Simulation summary

Within DEVSIM, from AMSET on HSE06's bands, GaAlAs2 (P3m1) (carriers: electrons, level: amset-hse06, length: 16, thickness: 5, oxide: 1, gates: 2, supply: 0.7, off: -8) is found to have an on-state drain current per unit width of the n-channel device of 1492 μA/μm.